SevenNet-0 (machine-learned potential) gives Na$_{3}$CoO$_{2}$ in P4$_{2}$/mnm, no. 136 a conventional cell volume (24 atoms) of 417.8 Å³ and a volume per atom of 17.41 Å³.
r2SCAN+rVV10 gives Mg5Po3Te2 in Cmc21 a volume of the conventional unit cell (Z = 4) of 1423 Å³.
PET-OMAD-S (machine-learned potential) predicts that Hf$_{3}$TiNi$_{4}$Sn$_{4}$ in P-43m, no. 215 has a unit cell volume of 216.3 Å³ and a number of formula units Z of 1.
LDA predicts that AuGaTe$_{2}$ in P3m1, no. 156 has a volume of the conventional unit cell of 117.9 Å³ and a number of formula units Z of 1.